First-principles data

Calculations on a Hᵢ center in amorphous zinc-tin-oxygen (20 at.% Zn, 20 at.% Sn and 60 at.% O) (site-averaged, EF at the VBM, chemical potential referenced to molecular H₂) with HSE06 (remark: this method failed its lab check; a learned potential made the glass) yield a defect formation energy E_f in the +1 charge state of -3.32 eV.

Calculations on a Nb_Hf center in ordered CaHf₀.₅Zr₀.₅O₃ in P2₁/c, #14 with HSE06 yield a (+1/0) level relative to the valence band maximum of 4.31 eV, a (+1/0) level's depth below the conduction band minimum of 1.55 eV, a (0/-1) level relative to the valence band maximum of 4.85 eV, a (0/-1) level's depth below the conduction band minimum of 1.01 eV, a (-1/-2) level relative to the valence band maximum of 5.59 eV and a (-1/-2) level's depth below the conduction band minimum of 0.26 eV.

With r²SCAN, we obtain for PtSb₂ in Pnnm, #58 a ρ of 10.19 g/cm^3, an average nearest-neighbor distance ⟨dNN⟩ of 2.666 Å, an a-axis lattice constant of 5.334 Å, a b-axis lattice constant of 6.508 Å, a lattice parameter c of 4.119 Å and a Pt-site bond length averaged over the 6 nearest neighbours of 2.686 Å. When PtSb2 (Pa-3) is measured, the density is 10.964 g/cm³ (300 K).

With r2SCAN with HSE06's shift, we obtain for amorphous aluminum lanthanum zirconium hafnium oxynitride (Al₀.₄₇La₀.₂₈Zr₀.₁₉Hf₀.₀₆O₀.₈₂₉N₀.₅₃) (remark: a learned potential made the glass) a computed Tauc bandgap Eg of 3.647 eV and a refractive index at 633 nm of 2.160.

With HSE06, we obtain for migration of the W_Hf–V_Hf pair in monoclinic HfO₂ in P2₁/c, #14 (charge state -2) (remark: The r2SCAN search in the smaller supercell gave a path whose top lies 0.2 eV above this path's highest saddle in that same cell) a migration energy along [0 0 1] of 3.37 eV and an energy of the highest saddle point for an impurity jump of 3.37 eV.

With HSE06, we obtain for the (111) face of Cu₆Fe₂SnS₈ in P4̄m2, #115 (top layer Cu₂FeSnS₄, then Cu₄FeS₄, from the bulk band edges) a conduction band minimum below the vacuum level of 4.7 eV.

With r2SCAN+rVV10, we obtain for GaGeSb in P3̄m1, #164 (temperature: 300 K) (remark: metallic, and in good metals electrons carry most of the heat; the lattice part leaves out scattering by electrons, so may be too high) a phonon thermal conductivity along the a axis of 26 W/(m K), a b-axis lattice thermal conductivity of 26 W/(m K) and a lattice thermal conductivity κl in the c direction of 22 W/(m K).

Calculations on CuCdO₂ in C2/m, #12 (start: HSE06) with G₀W₀@HSE06 yield a HSE06+G0W0 band gap of 2.31 eV, a minimum spin-conserving direct band gap (HSE06+G0W0) of 2.36 eV, a splitting between majority- and minority-spin conduction band edges in HSE06-based G0W0 of 0.00 eV and a VBM spin splitting (G0W0, HSE06 starting point) of 0.00 eV.

Calculations on the KHgF₃(100)/ThS₂(100) interface with r2SCAN+rVV10 with HSE06 band edges yield a valence band discontinuity ΔEv (positive if higher in KHgF₃) of -1.22 eV and a conduction band discontinuity ΔEc (positive if higher in KHgF₃) of -0.71 eV.

Calculations on Ta₂VO₆ in P3̄1m, #162 with PET-OMat-S (machine-learned potential) yield a bulk elastic modulus of 121 GPa.

With HSE06, we obtain for the (11̄0) face of LaBN₂ in P1̄, #2 (top layer N, then B₂N, from the bulk band edges) a conduction band minimum below the vacuum level of 1.5 eV.

With HSE06, we obtain for AgRhS₂ in R3̄m, #166 a high-frequency dielectric constant of 9.53, an index of refraction (n) of 3.09, a birefringence of 0.206, a sub-bandgap reflectance of 0.261 and an electronic contribution to the polarizability of 13.7 Å³ per formula unit.

Calculations on a neutral Mo vacancy in MoAs2 in Cmc21 (36-atom cell) with PBEsol yield a D(E) averaged from about 0.4 eV below to about 0.4 eV above EF of 0.316 states/eV per atom.

With HSE06, we obtain for Cs₃Pb₂PaTe₆ in C2/m, #12 a computed Eg of 2.0 eV.

With PBEsol, we obtain for ordered Mg₀.₅Cd₀.₅S₀.₅Te₀.₅ in R3m, #160 a Debye temperature derived from elastic moduli of 203.3 K.

With r²SCAN, we obtain for Ca₃Mg₄Ga₄ in Immm, #71 a nearest-neighbour Ga–Ga distance of 2.61 Å, a Mg–Ga nearest-neighbor distance of 2.79 Å and a Ca–Ga nearest-neighbor distance of 3.18 Å.